Q: What does r²SCAN give for GeLi$_{4}$O$_{6}$Pt (space group C2)?
A: The volume of the unit cell (24 atoms) is 211.9 Å³ and the volume per atom is 8.830 Å³.

Q: What does LDA give for GaTa (space group Cmmm)?
A: The volume of the unit cell is 62.76 Å³, the number of atoms in the cell is 4 and the volume per atom is 15.69 Å³.

Q: What does r²SCAN give for Sc5Ag4In (space group P4/mmm)?
A: The volume of the unit cell (10 atoms) is 205.0 Å³ and the volume per atom is 20.50 Å³.

Task: estimate the r²SCAN+U result for Cr$_{3}$FeMn$_{2}$O$_{8}$ (space group R$\bar{3}$m).
Answer: volume of the unit cell (hexagonal axes) 455.7 Å³ and number of atoms in the cell 42

Task: estimate the r²SCAN result for Li$_{6}$O$_{7}$Zr$_{2}$ (space group C2/c).
Answer: volume of the unit cell 625.2 Å³, number of formula units Z 4 and volume per atom 10.42 Å³

Task: estimate the TM result for TaPt6Sn (space group P4/mmm).
Answer: volume of the unit cell (Z = 1) 126.5 Å³

Q: What does r²SCAN give for Ni3Cu5 (space group P4mm)?
A: The volume of the unit cell (8 atoms) is 88.23 Å³.

Task: estimate the r²SCAN result for N$_{3}$NbRe$_{4}$ (space group P$\bar{6}$m2).
Answer: volume of the unit cell 90.16 Å³, number of atoms in the cell 8 and volume per atom 11.27 Å³

Task: estimate the PBE result for Sn4Ge3Si3 (space group Imm2).
Answer: volume of the unit cell 549.2 Å³ and number of formula units Z 2

Q: What does r²SCAN give for Fe$_{6}$SiSn$_{2}$ (space group P$\bar{6}$2m)?
A: The volume of the unit cell is 126.1 Å³ and the number of atoms in the cell is 9.

Task: estimate the AM05 result for rock salt BaTe.
Answer: volume of the unit cell 340.9 Å³ and number of atoms in the cell 8

Task: estimate the MACE-MPA-0 (machine-learned potential) result for MnFeNi6 (space group P4/mmm).
Answer: volume of the unit cell (8 atoms) 90.41 Å³